* Ir2PtPdSi4 in Pm: PET-MAD-S 1.6 (machine-learned potential) unit cell volume 116.8 Å³, number of formula units Z 1
* Hf2GeSiO8 in I-4: HSE06 hybrid DFT unit cell volume 240.2 Å³, number of formula units Z 2
* HgPb2Sn in Cm: PET-OMat-S (machine-learned potential) (remark: doubtful) unit cell volume 237.4 Å³, number of formula units Z 2
* Ag2GeS3 in Cmc21: PET-MAD-S 1.6 (machine-learned potential) unit cell volume (Z = 4) 536.7 Å³
* Y2CoSe2F4 in P63/mmc: r²SCAN+rVV10 unit cell volume (18 atoms) 283.1 Å³
* Rh5Zn4Si in P4/mmm: r2SCAN meta-GGA unit cell volume 131.1 Å³, number of atoms in the cell 10
* LaUO4 in R-3m: DFT (PBE) unit cell volume (hexagonal axes) 252.9 Å³, number of formula units Z 3
* Ca2Pd6B in Fm-3m: PET-MAD-S 1.6 (machine-learned potential) unit cell volume 578.9 Å³, number of formula units Z 4
* ordered Mg0.5Zn0.5GeO3 in R3: MACE-MPA-0 (machine-learned potential) unit cell volume (hexagonal axes, 30 atoms) 306.2 Å³
* wulfenite (lead(II) molybdate): r²SCAN+D3 (remark: D3 may have made this false) unit cell volume (Z = 4) 354.0 Å³
* Pt2NiAgCu8 in P2/m: DFT (PBEsol) unit cell volume (12 atoms) 148.6 Å³, volume per atom 12.39 Å³
* Ca2VO3 in P-3m1: HSE06 hybrid DFT unit cell volume (Z = 1) 73.56 Å³